Calculated properties

## orthorhombic perovskite SrNbO3
DFT-r2SCAN results
width of the transparency window above the lowest plasmon: 2.72 eV
spectral width of the hyperbolic region: 0.00 eV
C*: 87
L* value: 62
CIE a*: 50
b* value: 71

## rutile TaO2 (P4_2/mnm)
DFT-r2SCAN results
width of the transparency window above the lowest plasmon: 0.93 eV
spectral width of the hyperbolic region: 1.95 eV
C*: 1
L* value: 67
CIE a*: 0.00
b* value: 1